{"compound": "BaPdAs", "space_group": "P-6m2", "method": "rSCAN", "cell volume V [Å³]": 79.22, "number of formula units Z": 1}
{"compound": "La2AsSe", "space_group": "I41/amd", "method": "r2SCAN+rVV10", "unit cell volume [Å³]": 460.0, "number of atoms in the cell": 16}
{"compound": "AgNiSn2", "space_group": "P-3m1", "method": "GGA-PBE", "cell volume V [Å³]": 81.81, "number of formula units Z": 1}
{"compound": "SrGa3Al", "space_group": "I4mm", "method": "r²SCAN", "unit cell volume [Å³]": 212.7, "number of formula units Z": 2, "volume per atom [Å³]": 21.27}
{"compound": "Cu2ZnO4", "space_group": "Fd-3m", "method": "r²SCAN", "unit cell volume [Å³]": 568.2, "number of formula units Z": 8, "volume per atom [Å³]": 10.15}
{"compound": "copper indium telluride", "space_group": "P4/mmm", "method": "PBE+D3", "volume of the conventional unit cell [Å³]": 101.9, "number of atoms in the cell": 4}
{"compound": "CaMg4Y", "space_group": "P-6m2", "method": "PET-OMat-S (machine-learned potential)", "unit-cell volume (12 atoms) [Å³]": 323.3}
{"compound": "CoZn", "space_group": "P-6m2", "method": "GGA-PBE", "unit cell volume [Å³]": 24.50, "number of formula units Z": 1}
{"compound": "C17H17N3OS", "space_group": "P-1", "method": "r2SCAN+rVV10", "volume of the conventional unit cell (Z = 2) [Å³]": 726.2}
{"compound": "TaNb2N3", "space_group": "P-6m2", "method": "PET-MAD-S 1.6 (machine-learned potential)", "unit cell volume [Å³]": 65.23, "number of atoms in the cell": 6}
{"compound": "MoIr3", "space_group": "Pm-3m", "method": "r²SCAN", "volume of the conventional unit cell [Å³]": 57.96, "number of formula units Z": 1}
{"compound": "InAlAsP", "space_group": "Pmn21", "method": "GGA-PBE", "volume of the conventional unit cell (8 atoms) [Å³]": 198.0, "volume per atom [Å³]": 24.75}
{"compound": "Cd5S2SeTe2", "space_group": "R3m", "method": "GGA-PBEsol", "unit cell volume (hexagonal axes) [Å³]": 873.7, "number of formula units Z": 3}
{"compound": "Ge11Si", "space_group": "Cm", "method": "PET-OMat-S (machine-learned potential)", "unit cell volume (24 atoms) [Å³]": 566.5, "volume per atom [Å³]": 23.60}
{"compound": "rutile CrO2", "space_group": "P42/mnm", "method": "HSE06+D3", "unit cell volume (Z = 2) [Å³]": 55.02, "volume per atom [Å³]": 9.170}
{"compound": "Cu2Au6Al", "space_group": "C2/m", "method": "r²SCAN", "unit cell volume [Å³]": 286.6, "number of formula units Z": 2}
{"compound": "modderite (cobalt arsenide)", "method": "SevenNet-l3i5 (machine-learned potential)", "cell volume (Z = 4) [Å³]": 107.5, "volume per atom [Å³]": 13.44}
{"compound": "C5H3I2N", "space_group": "Fmm2", "method": "DFT-LDA", "unit cell volume [Å³]": 640.1, "number of formula units Z": 4}
{"compound": "wurtzite SiGe", "method": "r²SCAN", "unit cell volume [Å³]": 85.79, "number of formula units Z": 2}
{"compound": "MgTe", "space_group": "Fm-3m", "method": "r²SCAN", "unit cell volume [Å³]": 210.1, "number of atoms in the cell": 8}
{"compound": "FeIr3Sn4", "space_group": "R3", "method": "MACE-MPA-0 (machine-learned potential)", "remark": "not the ground state", "cell volume (hexagonal axes, 24 atoms) [Å³]": 416.5}
{"compound": "W3Ta3Co7", "space_group": "R3m", "method": "GGA-PBEsol", "conventional cell volume (hexagonal axes, 39 atoms) [Å³]": 497.9}
{"compound": "Si3As4", "space_group": "Fd-3m", "method": "HSE", "unit cell volume [Å³]": 1098, "number of formula units Z": 8}
{"compound": "LaCuSnS3", "space_group": "Cmcm", "method": "r²SCAN", "cell volume [Å³]": 557.5, "number of formula units Z": 4}